Calculated properties

DyCuAl3 (I4mm) was studied in revTPSS, where its unit cell volume equals 177.5 Å³, its number of formula units Z equals 2 and its volume per atom equals 17.75 Å³.
magnesium hafnate (MgHfO3) (#62) was studied in MACE-MPA-0 (machine-learned potential), where its unit cell volume equals 229.8 Å³ and its number of atoms in the cell equals 20.